DFT results

We ran r2SCAN meta-GGA on L12 Hf3Al and found that its average Hf Bader charge is 0.31 e and its average Al Bader charge is -0.93 e.
We ran r2SCAN meta-GGA on K3GdNb2O8 (P-3m1, #164) and found that its average K Bader charge is 0.86 e, its average Gd Bader charge is 2.21 e, its average Nb Bader charge is 2.66 e and its average O Bader charge is -1.26 e.
When PuNi4Au (F-43m, #216) is calculated with r2SCAN meta-GGA, the average Pu Bader charge is 1.39 e, the average Ni Bader charge is -0.19 e and the average Au Bader charge is -0.64 e.
When LaCoC2 (Amm2) is calculated with r2SCAN meta-GGA, the average La Bader charge is 1.68 e, the average Co Bader charge is 0.15 e and the average C Bader charge is -0.92 e.
When La3MgIn2 (P4/mmm, #123) is calculated with r2SCAN meta-GGA, the average La Bader charge is 1.07 e, the average Mg Bader charge is -0.54 e and the average In Bader charge is -1.34 e.
When Ag2Sc2US6 (C2/m, #12) is calculated with r2SCAN meta-GGA, the average Ag Bader charge is 0.45 e, the average Sc Bader charge is 1.88 e, the average U Bader charge is 2.09 e and the average S Bader charge is -1.12 e.
We ran r2SCAN+U on CuIn2PuO8 (P-1, #2) and found that its average Cu Bader charge is 1.33 e, its average In Bader charge is 2.02 e, its average Pu Bader charge is 2.81 e and its average O Bader charge is -1.02 e.
We ran r2SCAN meta-GGA on SrPt2SnSi (P4/nmm, #129) and found that its average Sr Bader charge is 1.43 e, its average Pt Bader charge is -1.37 e, its average Sn Bader charge is 0.38 e and its average Si Bader charge is 0.93 e.
We ran r2SCAN meta-GGA on Cu5Al (P-62m, #189) and found that its average Cu Bader charge is -0.33 e and its average Al Bader charge is 1.66 e.
When Pd5Ag2Bi2 (C2/m, #12) is calculated with r2SCAN meta-GGA, the average Pd Bader charge is -0.22 e, the average Ag Bader charge is 0.07 e and the average Bi Bader charge is 0.48 e.
We ran r2SCAN meta-GGA on Sc5Ir4Al (P4/mmm) and found that its average Sc Bader charge is 1.59 e, its average Ir Bader charge is -1.75 e and its average Al Bader charge is -0.92 e.
When ScZrRhZn (F-43m, #216) is calculated with r2SCAN meta-GGA, the average Sc Bader charge is 1.56 e, the average Zr Bader charge is 1.43 e, the average Rh Bader charge is -2.10 e and the average Zn Bader charge is -0.89 e.
When TiTa2VC4 (P2/m, #10) is calculated with r2SCAN meta-GGA, the average Ti Bader charge is 1.78 e, the average Ta Bader charge is 2.05 e, the average V Bader charge is 1.58 e and the average C Bader charge is -1.87 e.
We ran r2SCAN+rVV10 on Bi4(P2Se6)3 (P-1) and found that its average Bi Bader charge is 1.19 e, its average P Bader charge is 0.40 e and its average Se Bader charge is -0.40 e.
We ran r2SCAN meta-GGA on Na3Li3MgCl8 (R-3m, #166) and found that its average Na Bader charge is 0.88 e, its average Li Bader charge is 0.92 e, its average Mg Bader charge is 1.74 e and its average Cl Bader charge is -0.89 e.
When Sc3Zr3MnBi2 (P-62m, #189) is calculated with r2SCAN meta-GGA, the average Sc Bader charge is 1.38 e, the average Zr Bader charge is 0.69 e, the average Mn Bader charge is -2.45 e and the average Bi Bader charge is -1.88 e.
When KFeCr2O8 (C2/m, #12) is calculated with r2SCAN+U, the average K Bader charge is 0.91 e, the average Fe Bader charge is 2.03 e, the average Cr Bader charge is 2.22 e and the average O Bader charge is -0.92 e.
When alpha-PbO (P4/nmm, #129) is calculated with r2SCAN+rVV10, the average Pb Bader charge is 1.22 e and the average O Bader charge is -1.22 e.
We ran r2SCAN meta-GGA on Sc2CSb (P6_3/mmc, #194) and found that its average Sc Bader charge is 1.65 e, its average C Bader charge is -2.25 e and its average Sb Bader charge is -1.04 e.
When Pb3Ga3Ge2SbO14 (P321) is calculated with r2SCAN meta-GGA, the average Pb Bader charge is 1.49 e, the average Ga Bader charge is 1.97 e, the average Ge Bader charge is 2.42 e, the average Sb Bader charge is 3.08 e and the average O Bader charge is -1.31 e.
We ran r2SCAN meta-GGA on Fe2PdSe4 (C2/m, #12) and found that its average Fe Bader charge is 1.00 e, its average Pd Bader charge is 0.25 e and its average Se Bader charge is -0.56 e.
When Sr2YTaO6 (I4/m, #87) is calculated with r2SCAN meta-GGA, the average Sr Bader charge is 1.63 e, the average Y Bader charge is 2.21 e, the average Ta Bader charge is 3.01 e and the average O Bader charge is -1.41 e.
When BaSc2Si3O10 (P2_1/m, #11) is calculated with r2SCAN meta-GGA, the average Ba Bader charge is 1.66 e, the average Sc Bader charge is 2.17 e, the average Si Bader charge is 3.32 e and the average O Bader charge is -1.60 e.
We ran r2SCAN+U on NaAc4Co3O12 (Im-3, #204) and found that its average Na Bader charge is 0.85 e, its average Co Bader charge is 1.61 e, its average Ac Bader charge is 2.29 e and its average O Bader charge is -1.24 e.